## La2Fe12P7 (space group Pm)
r2SCAN meta-GGA results
magnetization: 0.001 T
spin polarization at E_F: 6 %